First-principles data

formula & symmetry & case & theory & remark & result \\
\hline
La6RuRhIn2 & R-3 & - & r²SCAN & - & single-crystal elastic constant C11 73.9 GPa; single-crystal elastic constant C12 44.9 GPa; single-crystal elastic constant C13 39.6 GPa \\
GeO$_{12}$P$_3$Ta & R3c & - & HSE & - & computed VBM–CBM gap 5.6 eV \\
ordered Hg$_{0.5}$Cd$_{0.5}$Se (010) & Pmn2$_1$ & half a layer of HgSe termination above CdSe, from the bulk band edges & r2SCAN+rVV10 & - & surface electron affinity 5.9 eV \\
Bi$_2$Mg$_2$Sr & P$\bar{3}$m1 & - & GGA-PBEsol & without LO-TO splitting & ω$_{max}$(Γ) 226 cm-1 \\
P$_2$S$_6$Sn$_2$ & R$\bar{3}$ & - & r2SCAN + spin-orbit coupling & - & equilibrium electron-hole pair density of the undoped crystal at 900 K 1.5e+16 cm^-3 \\
Cs$_3$MnO$_3$ (011) & P$\bar{1}$ & Cs termination above Cs and Cs & r2SCAN+U & The ionisation energy lies outside the usual range, so it may be wrong & on-site magnetic moment μ of the outermost Mn atoms 3.15 μB \\
Cu3Au-type VIr$_3$(110) on cubic AlP(110) & - & - & r2SCAN+rVV10 & - & shortest interatomic distance across the interface 2.19 angstrom; interfacial dipole energy -0.15 eV \\
BaO$_5$V$_2$ & Pmmn & - & r2SCAN+U and HSE06 & - & ion-clamped dielectric constant 3.77; ε$_{ionic}$ 5.76; refractive index n 1.94; birefringence 0.051; below-gap reflectance 0.102; clamped-ion polarisability 13.3 Å³ per formula unit \\
TbTc$_2$ & P6$_3$/mmc & - & r²SCAN & elastically unstable & mass per unit volume 10.7 g/cc \\
BiK$_2$Te$_4$Y & P2/m & - & r2SCAN+rVV10 & - & Bader partial charge averaged over K sites 0.79 e; Bader partial charge averaged over Y sites 1.89 e; Bader partial charge averaged over Bi sites 0.91 e; Bader partial charge averaged over Te sites -1.10 e \\
Bi$_4$Hf$_3$Ni$_4$ & I$\bar{4}$2m & - & r²SCAN & - & computed minimum direct band gap 1.05 eV; computed band gap with SOC 0.51 eV \\
AsCdInS & R3m & - & r2SCAN+rVV10 & - & computed VBM–CBM gap 0.5 eV \\
Ag$_2$CdSSiTe$_3$ & Cm & - & r2SCAN+rVV10 & - & VB1–VB2 splitting 0.19 eV \\
LaMgN$_3$Ni & P2$_1$/m & - & r²SCAN & - & magnetic moment 0.0 μ_B/atom \\
CrF$_5$Sn & Immm & - & r2SCAN+U shifted to the HSE06 gap & - & refractive index n$_a$ at 589 nm 1.71; refractive index n$_b$ at 589 nm 1.72; n (E ∥ c, λ = 589 nm) 1.82 \\
Mn$_3$O$_8$Sn & R$\bar{3}$m & - & r2SCAN+U & - & m$_e$* (∥ ab) 1.6 mₑ; electron effective mass along [001] 11 mₑ \\
F$_6$MgPt & C2/m & - & r2SCAN+rVV10 & - & B$_0$ 51 GPa \\
ordered SrSe$_{0.8}$Te$_{0.2}$ & Immm & on the lattice of Ba5Se4Te & HSE & - & lowest zone-centre optic mode frequency (negative when imaginary) 39.65 cm-1 \\
HfAuCuZn & F-43m & - & GGA-PBEsol & - & computed VBM–CBM gap 0.0 eV \\
Cl$_6$PtRb$_2$ & Fm$\bar{3}$m & at 300 K & r2SCAN+rVV10 & - & 50% thermal conductivity accumulation frequency 38 cm-1; 90% thermal conductivity accumulation frequency 61 cm-1 \\
B$_8$O & Pm & - & r²SCAN & - & single-crystal elastic constant C11 494 GPa; single-crystal elastic constant C12 48.2 GPa; single-crystal elastic constant C13 88.5 GPa; single-crystal elastic constant C22 519 GPa; single-crystal elastic constant C23 114 GPa; single-crystal elastic constant C33 437 GPa \\
Bi$_2$MgNi$_2$Zr & I$\bar{4}$2d & - & r²SCAN & - & m$_e$* (∥ ab) 0.56 mₑ; electron effective mass along [001] 3.4 mₑ \\
In$_4$IrRhSr$_2$ & Amm2 & - & r²SCAN & - & Rh 4d orbital occupancy per atom 8.6; Rh 4d-band center vs. E$_F$ (occupied states) -1.96 eV; Ir 5d orbital occupancy per atom 8.4; Ir 5d-band center vs. E$_F$ (occupied states) -2.10 eV; In 5s orbital occupancy per atom 1.2; In 5s-band center vs. E$_F$ (occupied states) -5.66 eV \\
Sb2Te3 & P-3m1 & at 300 K & r2SCAN+rVV10 & - & wavenumber below which modes carry 50% of the heat in a polycrystal with 100 nm grains 38 cm-1; wavenumber below which modes carry 90% of the heat in a polycrystal with 100 nm grains 114 cm-1 \\